First-principles data

compound, symmetry, theory, remark, result
MnCoZn2, P4/mmm, r2SCAN meta-GGA, -, volume of the conventional unit cell 51.28 Å³; number of formula units Z 1; volume per atom 12.82 Å³
VMnIrRh, "Pmmm, #47", DFT (PBEsol), doubtful, volume of the conventional unit cell (4 atoms) 51.67 Å³; volume per atom 12.92 Å³
ScZr3N2, "P6_3/mmc, #194", r2SCAN meta-GGA, -, volume of the conventional unit cell 194.2 Å³; number of atoms in the cell 12
Re3S2I3Br2, "P-1, #2", DFT (PBE), -, volume of the conventional unit cell (20 atoms) 748.4 Å³
Ni2GeTe5, "R-3m, #166", r²SCAN+rVV10, -, volume of the conventional unit cell (hexagonal axes) 2288 Å³; number of formula units Z 12
U2RuC2, "I4/mmm, #139", r2SCAN meta-GGA, -, volume of the conventional unit cell (10 atoms) 149.0 Å³
CaCd2O3, "P-3m1, #164", WC, -, volume of the conventional unit cell 78.44 Å³; number of formula units Z 1
ScInN2, "P-4m2, #115", DFT (PBEsol), -, volume of the conventional unit cell 59.02 Å³; number of formula units Z 1
HfSi3C2Ge2, "Cm, #8", PET-MAD-S 1.6 (machine-learned potential), -, volume of the conventional unit cell (Z = 2) 236.6 Å³
Bi8Zr3Ti5O28, "P1, #1", r²SCANh, -, volume of the conventional unit cell 597.5 Å³; number of atoms in the cell 44
Y2FeZnC, "P4/mmm, #123", DFT (PBEsol), -, volume of the conventional unit cell (Z = 1) 86.89 Å³
BaAg3Al5, "Cmcm, #63", r2SCAN meta-GGA, -, volume of the conventional unit cell (Z = 4) 750.2 Å³; volume per atom 20.84 Å³
Sr2Ni3ZnAs4, "P-4m2, #115", r2SCAN meta-GGA, -, volume of the conventional unit cell 178.4 Å³; number of atoms in the cell 10; volume per atom 17.84 Å³
SrPdAs, P-6m2, PET-MAD-S 1.6 (machine-learned potential), -, volume of the conventional unit cell 70.89 Å³; number of atoms in the cell 3
NiCuAu2, "Cmmm, #65", r2SCAN meta-GGA, -, volume of the conventional unit cell (Z = 2) 113.7 Å³
CoScVS4, "C2, #5", r²SCAN+rVV10, -, volume of the conventional unit cell 1567 Å³; number of atoms in the cell 84; volume per atom 18.66 Å³